Calculated properties

r²SCAN predicts that Ce8CN3Cl4 in R-3m has a resistivity–mean free path product along the worst axis of 56.8 ×10⁻¹⁶ Ω m². r2SCAN+rVV10 gives Ba6P2Br3Cl in C2/m a resistivity–mean free path product along the worst axis of 36.5 ×10⁻¹⁶ Ω m².